DFT results

Formula	Space group	Theory	N-type doping limit below the conduction-band bottom [eV]
CuNaSe₂	Pnnm, #58	the study of doping limits (r²SCAN, against HSE06's band edges)	-0.32